First-principles data

## C10H10Cl2HgN6O2 [P-1, triclinic]
r²SCAN+rVV10 results
elastic tensor component C44: 13.2 GPa
elastic tensor component C55: 6.2 GPa
elastic tensor component C66: 10.7 GPa
elastic tensor component C14: -1.6 GPa
elastic tensor component C15: 0.2 GPa
elastic tensor component C16: -2.4 GPa

## MnFe4SiB2 [I4/mcm, tetragonal]
r2SCAN results
elastic tensor component C11: 347 GPa
elastic tensor component C12: 135 GPa
elastic tensor component C13: 139 GPa
elastic tensor component C33: 341 GPa
elastic tensor component C44: 159 GPa
elastic tensor component C66: 123 GPa